PBEsol run on Co4NiAl3 in #65 finished: cell volume V = 176.0 Å³, number of formula units Z = 2
r2SCAN run on Pb2TeSe in #51 finished: cell volume V = 260.4 Å³, number of formula units Z = 2, volume per atom = 32.55 Å³
MACE-MPA-0 (machine-learned potential) run on Pd2AgCu3 in #123 finished: cell volume V (6 atoms) = 85.13 Å³
PBE run on LiCdBO3 in #2 finished: cell volume V (12 atoms) = 137.9 Å³
optB86b-vdW run on ordered TaTe0.5Se1.5 in #160 finished: cell volume V (hexagonal axes) = 416.0 Å³, number of atoms in the cell = 18
PBE run on CeNi4IrAs3 in Cmc21 finished: cell volume V (36 atoms) = 556.9 Å³
r2SCAN run on NaMgBrCl2 in #62 finished: cell volume V (Z = 4) = 458.8 Å³
r2SCAN+rVV10 run on Cs3In2Br9 in #194 finished: cell volume V = 973.0 Å³, number of atoms in the cell = 28
PBE run on Si2GeSn in #156 finished: cell volume V = 99.78 Å³, number of formula units Z = 1
r2SCAN run on MgAlGeN3 in #4 finished: cell volume V (24 atoms) = 270.2 Å³, volume per atom = 11.26 Å³
r2SCAN run on Mo12Co17 in #160 finished: cell volume V (hexagonal axes, 87 atoms) = 1174 Å³
MS2 run on ordered In0.75Ga0.25N in #7 finished: cell volume V = 230.7 Å³, number of atoms in the cell = 16